CHGNet 0.3.0 (machine-learned potential) gives silver aluminium selenide (space group #156) (-1.5% uniaxial strain parallel to [1-100]) a lowest optical phonon at the zone centre (negative if imaginary) of 22.23 cm⁻¹.